anticotunnite Na₂S by vdW-DF-cx => volume of the unit cell (12 atoms) 258.8 Å³, volume per atom 21.57 Å³
NbTaV₂O₈ (Pm) by GGA-PBE => volume of the unit cell 135.9 Å³, number of formula units Z 1, volume per atom 11.32 Å³
CoRuNi4Cu6 (Cm) by GGA-PBEsol => volume of the unit cell (24 atoms) 266.1 Å³, volume per atom 11.09 Å³
Co₄PtSi₁₀ (C2/m) by GGA-PBE => volume of the unit cell 403.2 Å³, number of formula units Z 2
Zr₃Co₂In₃ (P6̄2m) by MACE-MPA-0 (machine-learned potential) => volume of the unit cell (Z = 1) 152.5 Å³
Na₃Cr₂USe₆ (C2/m) by r²SCAN => volume of the unit cell (Z = 2) 546.7 Å³
Cu2CdSiS4 (Pmn21) by MACE-MPA-0 (machine-learned potential) => volume of the unit cell 315.3 Å³, number of atoms in the cell 16
Pt₂CuAs (Fm3̄m) by DFT-LDA => volume of the unit cell 226.2 Å³, number of atoms in the cell 16
La2Pd4AuAl3 (P-4m2) by r²SCAN => volume of the unit cell 199.8 Å³, number of formula units Z 1, volume per atom 19.98 Å³
Zn2In2S5 (R3m) by vdW-DF3-opt2 => volume of the unit cell (hexagonal axes) 595.9 Å³, number of atoms in the cell 27, volume per atom 22.07 Å³
Cd3Sn3Se2Te4 (C2/m) by r2SCAN+SOC => volume of the unit cell (Z = 2) 686.9 Å³
MgZn₂S₃ (Cc) by SevenNet-l3i5 (machine-learned potential) => volume of the unit cell 508.0 Å³, number of formula units Z 4
RbCr5S8 (C2/m) by GGA-PBEsol => volume of the unit cell 507.8 Å³, number of formula units Z 2, volume per atom 18.14 Å³
La₅Ni₂Bi (I4/mcm) by r²SCAN => volume of the unit cell (Z = 4) 928.0 Å³, volume per atom 29.00 Å³
Mg₁₁V₁₀O₂₁ (C2/m) by r²SCAN => volume of the unit cell (84 atoms) 806.4 Å³, volume per atom 9.600 Å³
Ti₆GaSn (P6̄m2) by GGA-PBE => volume of the unit cell (8 atoms) 138.1 Å³
Tl₃Bi₃Te₅Se (Cm) by HISS => volume of the unit cell (24 atoms) 832.1 Å³
Sn₄GeC₃ (Cm) by PET-OMAD-S (machine-learned potential) => volume of the unit cell (Z = 2) 299.7 Å³
Sc₄BBrCl₄ (C2/m) by GGA-PBEsol => volume of the unit cell 413.1 Å³, number of formula units Z 2
HfZrTi₂O₈ (P4̄m2) by PET-MAD-S 1.6 (machine-learned potential) => volume of the unit cell 126.9 Å³, number of formula units Z 1
In₃VO₆ (R3̄) by r²SCAN => volume of the unit cell (hexagonal axes) 743.4 Å³, number of formula units Z 6
CsZnInBr6 (P312) by HSE => volume of the unit cell 342.1 Å³, number of atoms in the cell 9
SnPt₃S₄Se₂Te₂ (P1) by rVV10 => volume of the unit cell 273.1 Å³, number of atoms in the cell 12, volume per atom 22.76 Å³
C₆H₃I₂NO₃ (P1̄) by r2SCAN+D3(BJ) => volume of the unit cell 432.2 Å³, number of atoms in the cell 30
Ga₂Al₂N₃Sb (Cmm2) by r²SCAN => volume of the unit cell 232.6 Å³, number of formula units Z 2, volume per atom 14.54 Å³
Cu2ZnSnS4 (P-42m) by r²SCAN => volume of the unit cell 158.5 Å³, number of atoms in the cell 8, volume per atom 19.81 Å³
ZrCoAs (F-43m) by PET-OMAD-S (machine-learned potential) => volume of the unit cell 193.2 Å³, number of formula units Z 4
LiCuTa2S4 (P21/m) by r²SCAN => volume of the unit cell (Z = 2) 256.3 Å³, volume per atom 16.02 Å³
LaGa4Al (Cmcm) by SevenNet-0 (machine-learned potential) => volume of the unit cell 489.8 Å³, number of formula units Z 4, volume per atom 20.41 Å³
Ni₂PtIn (I4̄m2) by r²SCAN => volume of the unit cell 112.2 Å³, number of formula units Z 2, volume per atom 14.02 Å³
WV₃O₈ (Immm) by PET-OMat-S (machine-learned potential) => volume of the unit cell (Z = 2) 264.7 Å³
Co₈C₃N (C2/m) by r²SCAN => volume of the unit cell (24 atoms) 214.4 Å³